Calculated properties

We ran DFT-r2SCAN on orthorhombic Er₃Cu₄Ge₄ [Immm] and found that its lightness (L*) is 73, its a* value is 4, its CIELAB b* is -1 and its C* value in CIELAB color space is 4.
We ran r2SCAN+rVV10 on tetragonal Sr₂Ag₄Sb₃As [P4̄m2] and found that its lightness (L*) is 66, its a* value is -3, its CIELAB b* is -5 and its C* value in CIELAB color space is 6.
We ran DFT-r2SCAN on tetragonal HfRh₄Zn₂Sn [P4/mmm] and found that its lightness (L*) is 78, its a* value is -1, its CIELAB b* is 2 and its C* value in CIELAB color space is 2.
When monoclinic Pd₈CuZn₂ [C2/m] is calculated with DFT-r2SCAN, the lightness (L*) is 83, the a* value is 0.00, the CIELAB b* is 5 and the C* value in CIELAB color space is 5.
We ran DFT-r2SCAN on YbRhIn4 [Pmma] and found that its lightness (L*) is 83, its a* value is -1, its CIELAB b* is 2 and its C* value in CIELAB color space is 2.
When Zr3Rh [P4/mmm] is calculated with DFT-r2SCAN, the lightness (L*) is 83, the a* value is -1, the CIELAB b* is 8 and the C* value in CIELAB color space is 8.
When tetragonal CaHf₂Pd₃ [P4/mmm] is calculated with DFT-r2SCAN, the lightness (L*) is 74, the a* value is 0.00, the CIELAB b* is 18 and the C* value in CIELAB color space is 18.
We ran DFT-r2SCAN on tetragonal Sc₅Co₄Pt [P4/mmm] and found that its lightness (L*) is 73, its a* value is 1, its CIELAB b* is -5 and its C* value in CIELAB color space is 5.
When tetragonal NbFe₂Pt₃ [P4/mmm] is calculated with DFT-r2SCAN, the lightness (L*) is 83, the a* value is 1, the CIELAB b* is 4 and the C* value in CIELAB color space is 4.
We ran r2SCAN+rVV10 on orthorhombic PtTe₂ [Cmcm] and found that its lightness (L*) is 84, its a* value is 0.00, its CIELAB b* is 2 and its C* value in CIELAB color space is 2.
When tetragonal LaInSn₂ [P4/mmm] is calculated with DFT-r2SCAN, the lightness (L*) is 86, the a* value is 1, the CIELAB b* is 3 and the C* value in CIELAB color space is 4.
When tetragonal Co₃RuIr₄ [P4/mmm] is calculated with DFT-r2SCAN, the lightness (L*) is 89, the a* value is 0.00, the CIELAB b* is 1 and the C* value in CIELAB color space is 1.